## Ga1 H2 O4 Sc1 in #6
r2SCAN results
conventional cell volume (Z = 1): 69.36 Å³

## N4 Sc3 Ti1 in #65
r2SCAN+rVV10 results
conventional cell volume (Z = 2): 171.5 Å³

## TaNbSi2Sb2 in P4mm
r2SCAN results
conventional cell volume: 109.4 Å³
number of formula units Z: 1
volume per atom: 18.24 Å³

## Co1 In1 Sb1 in #216
HSE06 results
conventional cell volume: 227.8 Å³
number of atoms in the cell: 12

## Ag2 Au1 Cl6 Mn1 in #1
r2SCAN+U+rVV10 results
conventional cell volume: 234.0 Å³
number of formula units Z: 1

## InCu5Sn2 in Pmm2
r2SCAN results
conventional cell volume (8 atoms): 129.9 Å³

## C6 Ge1 Sn1 in #156
HSE06 results
conventional cell volume (8 atoms): 77.32 Å³
volume per atom: 9.665 Å³

## Br1 Ga2 P1 in #160
rev-vdW-DF2 results
conventional cell volume (hexagonal axes): 319.0 Å³
number of atoms in the cell: 12
volume per atom: 26.59 Å³

## C₄HN₅ in #14
PET-MAD-S 1.6+D3(BJ) (machine-learned potential) results
conventional cell volume: 502.9 Å³
number of formula units Z: 4
volume per atom: 12.57 Å³

## As2 Cl4 Te11 in #5
r2SCAN+D4 results
conventional cell volume: 1162 Å³
number of formula units Z: 2
volume per atom: 34.17 Å³

## Ag1 Ca1 I3 in #12
r2SCAN results
conventional cell volume: 782.6 Å³
number of atoms in the cell: 20
volume per atom: 39.13 Å³

## Ag5 Sb1 Zr1 in #123
PET-MAD-S 1.6 (machine-learned potential) results
conventional cell volume (Z = 1): 146.3 Å³
volume per atom: 20.90 Å³